Calculated properties

[vdW-DF3-opt2] LiNO₃·H₂O (space group Imm2, orthorhombic): unit cell volume = 149.9 Å³, number of formula units Z = 2
[DFT (r2SCAN)] AgNiF₃ (space group Cmcm, orthorhombic): unit cell volume = 240.2 Å³, number of formula units Z = 4
[WC] beta-Si₃N₄: unit cell volume = 147.7 Å³, number of formula units Z = 2
[PET-OMat-S (machine-learned potential)] CdMgHg₂STe₃ (space group Pm, monoclinic): unit cell volume = 266.7 Å³, number of atoms in the cell = 8, volume per atom = 33.33 Å³